Simulation summary

When monoclinic Y6As5Bi (C2/m, #12) is calculated with PBEsol, the unit cell volume is 594.6 Å³ and the number of atoms in the cell is 24.
We ran HSE06 on tetragonal TaNbGeSi3 (P4mm, #99) and found that its volume of the unit cell is 89.32 Å³ and its number of formula units Z is 1.
We ran r²SCAN+rVV10 on monoclinic K2BrClF2 (C2/m, #12) and found that its unit cell volume is 649.2 Å³ and its number of formula units Z is 4.
When orthorhombic Mo2PtCu (Pmm2, #25) is calculated with PBEsol, the unit cell volume (4 atoms) is 56.83 Å³.
When ZnGeAs2 (R3m) is calculated with MS-PBEl, the unit cell volume (hexagonal axes) is 277.9 Å³ and the number of atoms in the cell is 12.
When triclinic C16H4Br4N4 (P-1, #2) is calculated with PET-OMAD-S+D3(BJ) (machine-learned potential) (remark: doubtful: it relaxed to a cell whose proportions differ from the given one's by over 8%), the unit-cell volume (Z = 1) is 360.9 Å³.
We ran r2SCAN on cubic Lu3ZnN (Pm-3m, #221) and found that its cell volume V (5 atoms) is 97.95 Å³.
When trigonal Ni3Au2CuSn6 (P-31m, #162) is calculated with r2SCAN, the unit cell volume is 227.9 Å³ and the number of atoms in the cell is 12.